crystal & space group & theory & B0 [GPa] \\
\hline
Zr3CTe & Cmcm & r2SCAN+rVV10 & 137 \\
Sr2NdCu2GaO7 & Ima2 & DFT (r2SCAN) & 126 \\
SrY2Se4 & Cmcm & r2SCAN+rVV10 & 59 \\
rhombohedral InAlO₂ & R-3m & DFT (r2SCAN) & 168 \\
tetragonal Cd₄SbAsBr₂ & I-4 & DFT (PBEsol) & 32 \\
tetragonal Ni₉Al₃C & P4/mmm & DFT (r2SCAN) & 204 \\
Cs2NaInH6 & Fm-3m & DFT (r2SCAN) & 24 \\
tetragonal Cs₂K₂Mg₄Sb₃As & I4mm & DFT (PBEsol) & 20 \\
La3Zn2Sn2 & Immm & r2SCAN+rVV10 & 60 \\
monoclinic indium disilicate & C2/m & DFT (r2SCAN) & 171 \\
trigonal sodium hexachloromolybdate(III) & P-31c & r2SCAN+U+rVV10 & 24 \\
orthorhombic KNaGa₂BiSb₇ & Pmn2₁ & DFT (r2SCAN) & 23 \\
rhombohedral BaB₂HfO₆ & R-3 & DFT (r2SCAN) & 101 \\
tetragonal CoPtNi₂Al₄ & P4mm & SevenNet-0 (machine-learned potential) & 169 \\
tetragonal Y₄P₃Se & I4/mmm & DFT (r2SCAN) & 90 \\
cubic ScPtCuAl & F-43m & DFT (r2SCAN) & 145 \\